Computed values

r2SCAN run on BrCs2Nb3Sn5 in R-3m finished: ωp,mid/ωp,min = 13.3